Simulation summary

Task: estimate the GGA-PBEsol result for Ta3TiPt2Al6 (P3m1).
Answer: volume of the conventional unit cell (12 atoms) 183.2 Å³